Computed values

InTlK2O4 (P2/m, no. 10) by r2SCAN+D3(BJ)-ATM → conventional cell volume 119.7 Å³, number of formula units Z 1
AlAgNiRu (F-43m, no. 216) by DFT (PBEsol) → volume of the unit cell (16 atoms) 217.5 Å³
TaCs2I6 (Fm-3m, no. 225) by r2SCAN+rVV10 → volume of the unit cell 1511 Å³, number of atoms in the cell 36, volume per atom 41.97 Å³
Nb3Hf (P-6m2, no. 187) by RPBE → cell volume V 79.25 Å³, number of atoms in the cell 4, volume per atom 19.81 Å³
chalcopyrite CuGaS2 (I-42d) by PBE+D3(BJ) → unit cell volume (Z = 4) 300.1 Å³
Ga4InP2N2Sb (Imm2, no. 44) by r2SCAN meta-GGA → volume of the unit cell (20 atoms) 368.8 Å³
ZrBi2MgO6 (R-3, no. 148) by SCAN+rVV10 → unit cell volume (hexagonal axes, Z = 3) 403.3 Å³
AlSiTe (R-3m, no. 166) by HSE06 hybrid DFT → cell volume V (hexagonal axes) 517.7 Å³, number of atoms in the cell 18
2H-tantalum(IV) telluride by HSE06+D3(BJ) → volume of the conventional unit cell (Z = 2) 148.3 Å³, volume per atom 24.72 Å³
Cd3Au2 (P-3m1, no. 164) by DFT (PBEsol) → conventional cell volume 103.2 Å³, number of formula units Z 1, volume per atom 20.64 Å³
Rb3NbO8 (I-42m) by r2SCAN meta-GGA → cell volume V (24 atoms) 401.5 Å³, volume per atom 16.73 Å³
Ir8ScY3 (R3m, no. 160) by r2SCAN meta-GGA → volume of the unit cell (hexagonal axes) 631.8 Å³, number of formula units Z 3